First-principles data

1. Fe2MoO6 (Pbcn): HSE06 calculated minimum vertical gap between the valence and conduction bands 3.02 eV
2. C4H4N8 (P2_1/c): HSE06 calculated minimum vertical gap between the valence and conduction bands 3.29 eV
3. BeAu2O3(OH)F (Cmcm): HSE06 calculated minimum vertical gap between the valence and conduction bands 3.14 eV, calculated Eg^SOC 3.18 eV
4. C20H14F2N2 (P2_1/c): HSE06 calculated minimum vertical gap between the valence and conduction bands 2.50 eV, calculated Eg^SOC 2.46 eV